Computed values

NbW2Fe9 in R-3m was studied in r2SCAN, where its average Bader volume of Nb equals 15.2 Å3, its average Bader volume of W equals 16.7 Å3 and its average Bader volume of Fe equals 11.9 Å3.
K<sub>2</sub>LaNb<sub>5</sub>O<sub>15</sub> in P4/mbm, #127 (ε<sub>biax</sub> = -2.4% in the (001) plane) was studied in AM05, where its electron effective mass equals 0.65 mₑ.